{"formula": "Co5Al", "sg": "P4/mmm", "xc": "DFT (r2SCAN)", "magnetic moment [μB/formula unit]": 8.56}